Computed values

CaMgOS [Pca21] / r²SCAN / B/G ratio 1.79 / longitudinal sound velocity vL 7.15 km/s / shear-wave speed cs 4.04 km/s / average sound speed v_avg 4.50 km/s / Debye temperature (ΘD) 511 K / minimum phonon thermal conductivity 1.2 W/m-K